First-principles data

DFT (PBEsol) run on Mn3HgS2Se2 (R3m) (remark: not the ground state) finished: net moment per formula unit = 14.82 μB
r2SCAN meta-GGA run on Hf₂N (Pnnm) finished: M_tot per f.u. = 0.00 μB
r²SCAN+rVV10 run on CsCuPaSe₃ (Cmcm) finished: net magnetic moment = 0.00 μB/formula unit
HSE06 hybrid DFT run on Rb2RhInH6 (Fm-3m) finished: total spin moment = 0.00 μB/formula unit
DFT (PBE) run on Rh₂Cu (P-3m1) finished: total spin moment per formula unit = 0.00 μB
DFT (PBE) run on ZrCuGe (Pnma) finished: total spin moment = 0.00 μB/formula unit
rev-vdW-DF2 run on CrS2 (P-3m1) finished: total magnetic moment per formula unit = 2.06 μB
r2SCAN meta-GGA run on Nb₄FeSi (P4/mcc) finished: total spin moment = 0.00 μB per formula unit
r²SCAN+rVV10 run on Cs₂SnAs₂ (Ibam) finished: net moment = 0.00 μB/formula unit
r2SCAN meta-GGA run on RbTlAl₂O₄ (Pmn2₁) finished: M_tot per f.u. = 0.00 μB
optPBE-vdW run on Zr₄WMn₅ (P4/mmm) (remark: another spin order may be lower) finished: M_tot per f.u. = 1.25 μB
r²SCAN+rVV10 run on Fr4CdP2 (R-3m) finished: total magnetic moment = 0.00 μB per formula unit
r2SCAN meta-GGA run on Er₂Cr₂C₃ (C2/m) (remark: 4f moments left out) finished: total spin moment = 0.00 μB/formula unit
HSE06 hybrid DFT run on half-Heusler LiMgP (F-43m) finished: net magnetic moment = 0.00 μB per formula unit
r2SCAN meta-GGA run on ZrCoPtAl (F-43m) (remark: another spin order may be lower) finished: total magnetic moment = 1.97 μB per formula unit
r2SCAN meta-GGA run on Nb2Co7 (Fmmm) finished: total magnetic moment per formula unit = 9.78 μB